1. La2GaAlO6 (space group C2/m): DFT-r2SCAN electronic part of the relative permittivity (ε_el) 4.48, ionic part of the relative permittivity 22.4, index of refraction (n) 2.12, birefringence Δn 0.037, reflectivity below the band gap 0.129, high-frequency polarizability α_∞ 14.6 Å³ per formula unit
2. beryllonite (sodium beryllium phosphate): r2SCAN0 electronic part of the relative permittivity (ε_el) 2.34
3. Ruddlesden-Popper dicalcium manganate (space group No. 142): HSE06, on the structure from r2SCAN+U electronic part of the relative permittivity (ε_el) 4.91
4. K₂U₃O₁₄Te₂ (space group No. 2): DFT-HSE06 electronic part of the relative permittivity (ε_el) 3.41, index of refraction (n) 1.85, birefringence Δn 0.250, reflectivity below the band gap 0.088, high-frequency polarizability α_∞ 38.1 Å³ per formula unit
5. HfSn(BO3)2 (space group R-3): DFT-HSE06 electronic part of the relative permittivity (ε_el) 3.89, index of refraction (n) 1.97, birefringence Δn 0.088, reflectivity below the band gap 0.107, high-frequency polarizability α_∞ 14.1 Å³ per formula unit
6. rock-salt KCl (space group Fm-3m): DFT-PBE electronic part of the relative permittivity (ε_el) 2.28 [experiment: electronic permittivity 2.13 (NaCl structure, square of refractive index)]
7. TiPN₃ (space group No. 15): DFT-HSE06 electronic part of the relative permittivity (ε_el) 8.03, index of refraction (n) 2.83, birefringence Δn 0.306, reflectivity below the band gap 0.229, high-frequency polarizability α_∞ 8.22 Å³ per formula unit
8. zircon-type scandium vanadate: DFT-r2SCAN electronic part of the relative permittivity (ε_el) 4.67, lowest zone-centre optical mode frequency 104 cm-1, highest phonon frequency at Γ with the non-analytical term correction 975 cm-1, average frequency ω_avg of the polar lattice vibrations 229 cm-1
9. SrAu2GeSe2S2 (space group C2): DFT-HSE06 electronic part of the relative permittivity (ε_el) 6.31, index of refraction (n) 2.51, birefringence Δn 0.321, reflectivity below the band gap 0.185, high-frequency polarizability α_∞ 30.7 Å³ per formula unit
10. ScMgAgF₆ (space group No. 163): DFT-HSE06 electronic part of the relative permittivity (ε_el) 2.16, index of refraction (n) 1.47, birefringence Δn 0.025, reflectivity below the band gap 0.036, high-frequency polarizability α_∞ 8.42 Å³ per formula unit
11. Zn₁₀Si₉As₁₂P₄Te₄ (space group No. 82): r2SCANh electronic part of the relative permittivity (ε_el) 9.82, lowest zone-centre optical mode frequency 63 cm-1, highest phonon frequency at Γ with the non-analytical term correction 477 cm-1
12. RhHoSr₃O₆ (space group No. 167): DFT-HSE06 electronic part of the relative permittivity (ε_el) 4.11, index of refraction (n) 2.03, birefringence Δn 0.162, reflectivity below the band gap 0.115, high-frequency polarizability α_∞ 18.9 Å³ per formula unit